Ni$_{7}$Pt$_{5}$ (space group #3)
functional: r2SCAN
shear modulus of elasticity: 85.3 GPa
elastic modulus: 226 GPa
Poisson ratio (ν): 0.33
crystal density: 14.9 g/cm3
B: 217 GPa
universal anisotropy factor A$_{U}$: 0.76

K$_{2}$NpIr$_{3}$O$_{12}$ (space group #166)
functional: r2SCAN
ρλ along the worst axis: 297 ×10⁻¹⁶ Ω m²
degree of spin polarization of the current: -16 %

MnNi$_{3}$ (space group #59)
functional: r2SCAN
CIELAB lightness L*: 80
CIE a*: 2
b* value: 1
CIELAB chroma C*: 3

WC (space group P213)
functional: BEEF-vdW
ΔH$_{f}$: 0.7 eV/atom
expt.: WC (P-6m2): formation enthalpy -38 kJ/mol (298 K)

Sc4Pd2Pt (space group R-3m)
functional: r2SCAN
density of states at the Fermi level with spin-orbit coupling: 0.59 per eV per atom

amorphous 86.4HfO$_{2}$·8Sc$_{2}$O$_{3}$·5.7Ta$_{2}$O$_{5}$
functional: r2SCAN+rVV10
remark: a learned potential made the glass
volumetric mass density: 8.66 g/cm3

beta-potassium silanide
functional: r2SCAN
electric field gradient V$_{zz}$ at K: -0.44 ×10²¹ V/m²
potassium electric field gradient (EFG) asymmetry parameter: 0.31
absolute value of the nuclear quadrupole coupling constant of potassium: 0.646 MHz
position of the highest-frequency peak in the potassium NQR spectrum: 0.328 MHz
electric field gradient V$_{zz}$ at Si: -6.37 ×10²¹ V/m²
silicon electric field gradient (EFG) asymmetry parameter: 0.11

(211) mercury surface (space group #229)
functional: r2SCAN
workfunction: 4.3 eV
expt.: Hg (solid, R-3m): work function 4.49 eV (83 to 234 K, photoelectric threshold)